Crystal, Symmetry, Method, Elastic constant (C11) [GPa], Elastic constant (C12) [GPa], Elastic constant (C13) [GPa], Elastic constant (C22) [GPa], Elastic constant (C23) [GPa], Elastic constant (C33) [GPa]
Cu₂Ga₂Te₃Se, "C2, monoclinic", r2SCAN+rVV10, 99.0, 48.3, 35.7, 85.4, 49.0, 98.2